Simulation summary

Crystal  Symmetry  Functional  Result
LaBiO3  R3c  r²SCAN  isochoric heat capacity (50 K) 29.0 J/(mol K); isochoric heat capacity (100 K) 59.0 J/(mol K); isochoric heat capacity (200 K) 94.0 J/(mol K); isochoric heat capacity (298 K) 108.0 J/(mol K); isochoric heat capacity (600 K) 120.0 J/(mol K); isochoric heat capacity (1000 K) 123.0 J/(mol K)
Co3Si  Cmcm  PBEsol+DMFT  electronic heat capacity coefficient γ 48.16 mJ/(mol K²)
BaRuIrP2  I-4m2  r²SCAN  energy above hull 0.0 meV/atom; cohesive energy 5.52 eV/atom; states at Fermi level 0.33 per eV per atom; unenhanced Sommerfeld coefficient 3.85 mJ/(mol K²); density 8.16 g/cm³; formation energy with spin-orbit coupling -1.063 eV/atom
SrIrNi  Imma  PBEsol+DMFT  electronic heat capacity coefficient γ 7.539 mJ/(mol K²)